DFT results

Formula; Symmetry; Functional; Result
Co2PdGeSi2; P4/mmm; optB86b-vdW; cell volume (Z = 1) 74.87 Å³
SnRuN2; R3m; rev-vdW-DF2; cell volume (hexagonal axes, Z = 3) 182.7 Å³
Mg2GaIn3O8; R3m; HSE; "cell volume (hexagonal axes) 504.6 Å³; number of formula units Z 3"
BN; P6̄m2, no. 187; rVV10; "cell volume 36.21 Å³; number of atoms in the cell 4"
MgCdCr4O8; F-43m; r2SCAN+U; "cell volume 612.6 Å³; number of atoms in the cell 56"
CaZn3Ti4O12; Im-3; r²SCAN; "cell volume 411.2 Å³; number of atoms in the cell 40"
MgPbHg₂S₄; I4̄2m, no. 121; HISS; "cell volume 427.3 Å³; number of atoms in the cell 16"
Y₂O₂(CO₃); Cmcm, no. 63; r²SCAN; cell volume (32 atoms) 387.8 Å³
MgCdZnSe3; P3m1; WC; cell volume (Z = 1) 152.9 Å³
Lu₂Sc₃O₇; C2/m, no. 12; GGA-PBEsol; "cell volume 272.2 Å³; number of formula units Z 2"
Ga₄Se₃S; Cm, no. 8; r2SCAN+D3(BJ); "cell volume 380.5 Å³; number of formula units Z 2"
PbSi₃C₂Ge₂; Cm, no. 8; PET-MAD-S 1.6 (machine-learned potential); "cell volume (16 atoms) 295.6 Å³; volume per atom 18.47 Å³"